DFT results

formula, symmetry, case, functional, remark, result
amorphous lanthanum gallium titanium tellurium oxide (La0.54Ga0.1Ti0.05Te0.31O1.68), -, -, r²SCAN with HSE06's shift, a learned potential made the glass, calculated Tauc gap 3.746 eV; n (λ = 633 nm) 2.060
SrRu2O6, No. 193, at 300 K, r²SCAN, -, cubic anharmonic force as a percentage of the harmonic force at classical thermal displacements 16; four-phonon share of heat-carrying phonon scattering in per cent 5; percent of lattice heat conduction due to interband phonon tunneling 4
PbTa3S6, No. 193, -, r²SCAN, -, zz component of the Pb electric-field-gradient tensor in its principal axis system -5.94 ×10²¹ V/m²; η_Q(Pb) 0.00; zz component of the S electric-field-gradient tensor in its principal axis system 2.16 ×10²¹ V/m²; η_Q(S) 0.64; absolute value of eQV_zz/h at the sulfur nucleus 3.63 MHz; highest ν_NQR(S) 1.93 MHz
Sc2MgMn, No. 123, -, r²SCAN, -, average Bader volume per Sc atom 15.3 Å3; average Bader volume per Mg atom 22.2 Å3; average Bader volume per Mn atom 32.9 Å3
monoclinic NO2, P21/c, -, PET-MAD-S 1.6+D3(BJ) (machine-learned potential), -, frequency of the lowest Γ-point optical mode (negative values denote imaginary frequencies) 45.35 cm-1
Ce3NiSi3, Imm2, -, r²SCAN, -, ΔE_f -0.75 eV per atom
TaW4Mo3, No. 47, -, r²SCAN, -, C11 508 GPa; C12 179 GPa; C13 178 GPa; C22 467 GPa; C23 220 GPa; C33 462 GPa
Sr2HfTiO6, No. 87, -, SG4, doubtful, electron band mass 0.73 m_e